Computed values

At the r²SCAN+rVV10 level, orthorhombic NpSeI (#59) shows a depth of the monolayer conduction band minimum below the vacuum level of 4.00 eV, a monolayer thickness between outermost atomic centers of 6.89 Å, a basal spacing of the crystal of 8.83 Å and a shortest interlayer contact of 4.17 Å.
At the r²SCAN+U+rVV10 level, rhombohedral Li2WBr6 (#148) shows a depth of the monolayer conduction band minimum below the vacuum level of 5.51 eV, a single-layer total magnetization of 2 μB per formula unit, a monolayer thickness between outermost atomic centers of 2.96 Å, a layer strain upon isolation from the bulk of 0.0 %, a basal spacing of the crystal of 6.13 Å and a shortest interlayer contact of 3.82 Å.